hexagonal ZrTaB4 [P6/mmm] / r²SCAN, from the Fermi surface / mean plasma frequency 7.38 eV
tetragonal Rh3Ge4 [I41/a] / a sum over the Fermi surface (r²SCAN on LDA's structure, without spin-orbit coupling) / mean plasma frequency 2.69 eV / lowest plasma frequency of any direction 2.27 eV / highest plasma frequency of any direction 2.87 eV / root-mean-square Fermi velocity 3.00 10⁵ m/s / resistivity times mean free path 22.6 10⁻¹⁶ Ω m² / resistivity times mean free path, along the best axis 20.5 10⁻¹⁶ Ω m²
KCo2Se2Br2 [Immm] / r²SCAN+rVV10, from the Fermi surface / mean plasma frequency 2.36 eV
tetragonal La3Pt8 [P-4m2] / r²SCAN, from the Fermi surface / mean plasma frequency 3.72 eV
tetragonal Ta14Re2PdSe2 [I4/mmm] / r²SCAN+rVV10, from the Fermi surface / mean plasma frequency 4.29 eV
tetragonal KCd2As2 [I4/mmm] / r²SCAN, from the Fermi surface / mean plasma frequency 3.00 eV
tetragonal ReGa3 [P42/mnm] / r²SCAN, from the Fermi surface / mean plasma frequency 1.93 eV
TiP-type HfAs / r²SCAN, from the Fermi surface / mean plasma frequency 3.05 eV